Calculated properties

According to DFT-r2SCAN, BiXeF7 (space group P2_1/m) has a unit cell volume (Z = 2) of 384.5 Å³.

According to r2SCAN+rVV10, AuZnBa6 (space group I4/mmm) has a unit cell volume of 744.2 Å³ and a number of atoms in the cell of 16.

According to DFT-PBEsol, WZr6Sb2 (space group P-62m) has a unit cell volume of 192.8 Å³, a number of formula units Z of 1 and a volume per atom of 21.42 Å³.

At the DFT (LDA) level, orthorhombic germanium monosulfide (space group Pnma) (remark: doubtful: it relaxed to a cell whose proportions differ from the given one's by over 8%) shows a unit cell volume (Z = 4) of 152.8 Å³.

According to DFT-PBEsol, TaMg2O3 (space group C2/m) (remark: doubtful: it relaxed to a cell whose proportions differ from the given one's by over 8%) has a unit cell volume of 118.9 Å³ and a number of formula units Z of 2.

According to r2SCAN+rVV10, SnCa3Se4 (space group Cmmm) has a unit cell volume of 421.9 Å³, a number of atoms in the cell of 16 and a volume per atom of 26.37 Å³.

At the r2SCAN+rVV10 level, PrNaF4 (space group P1) shows a unit cell volume (Z = 3) of 238.7 Å³.

At the DFT-r2SCAN level, MnAl7Nb8O31F (space group P1) shows a unit cell volume (Z = 1) of 576.0 Å³.

At the rev-vdW-DF2 level, SnHf3Se8 (space group R-3m) shows a unit cell volume (hexagonal axes, Z = 3) of 934.1 Å³.

According to PET-OMat-S (machine-learned potential), Rh3IrFe (space group Cm) (remark: not the ground state) has a unit cell volume (Z = 2) of 134.4 Å³.

At the DFT-r2SCAN level, Sc6S2OSe6 (space group Imm2) shows a unit cell volume (30 atoms) of 933.2 Å³.

According to PET-OMat-S (machine-learned potential), Mn12Ge5 (space group R32) has a unit cell volume (hexagonal axes, 51 atoms) of 641.5 Å³.

According to DFT-r2SCAN, AuSrAs (space group I4_1md) has a unit cell volume of 301.1 Å³, a number of formula units Z of 4 and a volume per atom of 25.09 Å³.

At the DFT-r2SCAN level, tantalum dioxyfluoride (TaO2F) (space group Imma) shows a unit cell volume (Z = 4) of 243.9 Å³.

At the r2SCAN+U level, Eu2VF8 (space group P-1) shows a unit cell volume (11 atoms) of 158.0 Å³ and a volume per atom of 14.36 Å³.

At the DFT-r2SCAN level, CuRuY3 (space group Pmmn) shows a unit cell volume of 236.9 Å³, a number of atoms in the cell of 10 and a volume per atom of 23.69 Å³.

According to DFT-PBE, Hg2CdO6S (space group P-1) has a unit cell volume of 314.4 Å³ and a number of formula units Z of 2.

According to r2SCAN+D3(BJ), KGaGeS4 (space group I-4) has a unit cell volume of 352.5 Å³ and a number of atoms in the cell of 14.

At the DFT-HSE06 level, WTa4N5 (space group P-6m2) shows a unit cell volume (10 atoms) of 105.4 Å³.

At the DFT-r2SCAN level, C40 tantalum disilicide shows a unit cell volume (Z = 3) of 129.7 Å³.

At the MACE-MPA-0+D3(BJ) (machine-learned potential) level, gallium niobate (GaNbO4) (space group I-4m2) shows a unit cell volume of 150.1 Å³ and a number of atoms in the cell of 12.

At the DFT-PBEsol level, SnGe (space group Pmma) shows a unit cell volume of 114.3 Å³, a number of formula units Z of 2 and a volume per atom of 28.57 Å³.

According to MACE-MPA-0 (machine-learned potential), ZnMn6GeC2 (space group P4/mmm) has a unit cell volume (Z = 1) of 115.3 Å³.

At the SevenNet-l3i5 (machine-learned potential) level, NbCrCN (space group P4/mmm) shows a unit cell volume (Z = 1) of 40.74 Å³.

According to r2SCAN+rVV10, Au3MoP2 (space group P4/mmm) has a unit cell volume (Z = 1) of 94.38 Å³.

At the r2SCAN+D3(BJ)-ATM level, LaIrGe (space group P213) shows a unit cell volume of 273.0 Å³, a number of atoms in the cell of 12 and a volume per atom of 22.75 Å³.

According to DFT (LDA), PbCa2Cl6 (space group C2/m) has a unit cell volume (Z = 2) of 449.1 Å³.

At the DFT-r2SCAN level, CuIrRhSi (space group F-43m) shows a unit cell volume of 201.3 Å³ and a number of formula units Z of 4.

At the DFT-r2SCAN level, delafossite silver aluminum oxide (space group R-3m) shows a unit cell volume (hexagonal axes) of 132.0 Å³, a number of atoms in the cell of 12 and a volume per atom of 11.00 Å³.

At the r2SCAN+D4 level, As3SeS5I (space group P-1) shows a unit cell volume of 592.4 Å³, a number of formula units Z of 2 and a volume per atom of 29.62 Å³.

According to PBE+U, Gd3ReC7 (space group Cmcm) has a unit cell volume of 569.8 Å³ and a number of atoms in the cell of 44.

According to DFT-PBEsol, Au4Co4Ti5Hf3 (space group Cm) has a unit cell volume of 503.9 Å³ and a number of atoms in the cell of 32.